Q: What does r2SCAN+rVV10 give for SnPtS4 (R-3m, no. 166)?
A: The mean atomic volume is 21.3 Å³/atom.